Al5PtTi4 (No. 123)
functional: PET-OMat-S (machine-learned potential)
unit cell volume: 159.7 Å³
number of formula units Z: 1

Al7Cu2Ni5 (No. 65)
functional: DFT-PBEsol
volume of the conventional unit cell (28 atoms): 336.2 Å³
volume per atom: 12.01 Å³

HgCd2BeTe4 (Pmc21)
functional: r2SCAN+rVV10
unit cell volume: 992.6 Å³
number of formula units Z: 4

HoRhZn (No. 62)
functional: DFT-r2SCAN
cell volume V (12 atoms): 219.8 Å³

CdI2 (cadmium iodide) (No. 137)
functional: r2SCAN+rVV10
unit-cell volume: 243.8 Å³
number of formula units Z: 2
volume per atom: 40.63 Å³

CoNi3 (No. 166)
functional: PET-OMat-S (machine-learned potential)
conventional cell volume (hexagonal axes, 12 atoms): 129.3 Å³

Pb6S3SeTe2 (No. 12)
functional: DFT-PBE
conventional cell volume: 725.0 Å³
number of atoms in the cell: 24

Te2TlY (No. 166)
functional: r2SCAN+rVV10
volume of the unit cell (hexagonal axes, Z = 3): 409.3 Å³

CSrTi (No. 129)
functional: DFT-r2SCAN
unit-cell volume: 2025 Å³
number of formula units Z: 26

Nb2O5 (niobium pentoxide) (No. 59)
functional: DFT-PBEsol
volume of the conventional unit cell (Z = 2): 194.1 Å³

LuMgAlC2 (P3m1)
functional: DFT-r2SCAN
cell volume (Z = 1): 65.00 Å³
volume per atom: 13.00 Å³

Ba2BiH (No. 139)
functional: r2SCAN+rVV10
unit-cell volume: 538.2 Å³
number of formula units Z: 4